Crystal & Symmetry & Functional & Result \\
\hline
LaAu$_{5}$Ga$_{2}$Sn & P4/mmm & r2SCAN meta-GGA & interband ε2 (3 eV) 15; interband ε2 (5 eV) 5.6 \\
Sc$_{8}$CAs$_{3}$Te$_{4}$ & R$\bar{3}$m & r2SCAN meta-GGA & interband ε2 (0.5 eV) 4.9; interband ε2 (0.75 eV) 3.6; interband ε2 (1 eV) 3.9; interband ε2 (1.25 eV) 5.7; interband ε2 (1.5 eV) 8.6; interband ε2 (2 eV) 9.0 \\